compound, symmetry, method, result
Sc₂GaSi₂, "P4/mbm, No. 127", HISS, unit cell volume (Z = 2) 171.0 Å³
BaHfP₂, "P4/nmm, No. 129", PBEsol, unit cell volume 218.3 Å³; number of formula units Z 2; volume per atom 27.29 Å³
LaRhBN, P4/nmm, LDA, unit cell volume (Z = 2) 107.8 Å³
MgZn₃Ge₂Si₂N₈, "P1, No. 1", PBE, unit cell volume 179.4 Å³; number of atoms in the cell 16
PbP₂N₄, "Ama2, No. 40", r²SCAN, unit cell volume (28 atoms) 348.9 Å³; volume per atom 12.46 Å³
Mg₂SnGeN₄, "Pmn2₁, No. 31", r²SCAN, unit cell volume (16 atoms) 203.8 Å³
NiPd₂O₄, "Cmmm, No. 65", PBEsol, unit cell volume 160.0 Å³; number of atoms in the cell 14
LaTa₃N₆, "P2₁/m, No. 11", r²SCAN, unit cell volume 238.8 Å³; number of atoms in the cell 20; volume per atom 11.94 Å³